Calculations on PdIn [Pnma, no. 62] with rev-vdW-DF2 yield an atomic volume of 18.6 Å³/atom.

Calculations on a substitutionally disordered alloy of GeSnTe (Ge content 75.6%) [Fm-3m, no. 225] with r2SCAN+rVV10 (remark: The cell didn't keep the structure that is given, since the atoms of one kind of site moved 0.16 Å together, so its values are those of a distorted form) yield an atomic volume of 28.5 Å³/atom.